Calculated properties

Formula  Symmetry  System  measured  Functional  Harmonic heat capacity at 298 K by r2SCAN [J/(mol K)]
Ti3GaC4  Pm-3m  -  -  r2SCAN, harmonic, at constant volume  146.4
MgB2C6  P2_1/c  -  -  r2SCAN, harmonic, at constant volume  95.4
Ga2AlAsSe3  Cm  element: Se  -  r2SCAN, harmonic, at constant volume  161.0
BaHf(BO3)2  R-3c  -  -  r2SCAN, harmonic, at constant volume  163
Ni7PdSi8  P-1  -  -  r2SCAN, harmonic, at constant volume  349
TeSO4  Cc  -  -  r2SCAN+rVV10, harmonic, at constant volume  108.6
CdZnTe2  I-42d  -  -  r2SCAN+rVV10, harmonic, at constant volume  96.8
AuIn3Te5  R3  element: Au  -  r2SCAN+rVV10, harmonic, at constant volume  218.7
CsK2As  Fm-3m  -  -  r2SCAN+rVV10, harmonic, at constant volume  98.0
Ag2InGaSe4  I-4  -  -  r2SCAN+rVV10, harmonic, at constant volume  191.2
HfZrAl6  I4mm  -  -  r2SCAN, harmonic, at constant volume  177.6
pyrite-type ruthenium dioxide (RuO2)  -  -  RuO2 (P42/mnm): heat capacity 56.5 J/(mol K) (298 K)  r2SCAN, harmonic, at constant volume  52.5
YCu2Te3  C2/m  element: Cu  -  r2SCAN+rVV10, harmonic, at constant volume  145.2
PS2  P-3m1  -  -  r2SCAN+rVV10, harmonic, at constant volume  66.0
Ni2Be  Pnma  -  -  r2SCAN, harmonic, at constant volume  62.4
MnFe5  P6_3mc  -  -  r2SCAN, harmonic, at constant volume  136.8
InAlN2  Pna2_1  -  -  r2SCAN, harmonic, at constant volume  68.8
CaCuO3  Pnma  -  -  r2SCAN, harmonic, at constant volume  102.5
ScMg2Sn  P4/mmm  -  -  r2SCAN, harmonic, at constant volume  93.2
nacaphite (Na2Ca(PO4)F)  -  -  -  r2SCAN, harmonic, at constant volume  167.4
Mg3ZnSe4  P-43m  -  -  r2SCAN, harmonic, at constant volume  184.8
Sc2PdCu2  I4/mmm  -  -  r2SCAN, harmonic, at constant volume  118.5
MgCu2Ge  Cmcm  -  -  r2SCAN, harmonic, at constant volume  94.0
zinc-blende GaP  F-43m  -  heat capacity 43.8 J/(mol K) (298 K)  r2SCAN+rVV10, harmonic, at constant volume  43.2